First-principles data

Within r2SCAN with HSE06 band edges, F on O's site in BaAl2(P2O7)2 [P-1] (site 2i at 0.23 0.64 0.98) is found to have a zero-phonon transition energy for electron capture by the q = 0 defect of 3.78 eV, a reorganisation energy λ for electron capture by a centre of charge 0 of 2.10 eV, an average phonon energy ⟨ħω⟩ for electron trapping at a defect of charge 0 of 84 meV, a classical nonradiative multiphonon (NMP) barrier for electron capture in charge state 0 of 0.34 eV, a peak emission energy Eem for electron capture at charge 0 (if radiative) of 1.68 eV and a luminescence band width at 300 K for capture of an electron by the defect with charge 0 of 1.03 eV.
Within DD-RSH-CAM, Vac_{N} in ordered Ga0.125Al0.875N [Cm, no. 8] (4b (0.15, 0.25, 0.17)) is found to have an E_ZPL (hole capture, initial charge 0) of 4.65 eV, a Franck–Condon shift for hole capture at charge 0 of 0.93 eV, an average vibrational quantum for hole capture by a center of charge 0 of 64 meV, a S (Huang–Rhys, lower bound) for h⁺ capture at q = 0 of 14.4, a classical hole capture barrier (q = 0) of 3.71 eV and a PL peak position for radiative hole capture by the 0 charge state of 3.72 eV.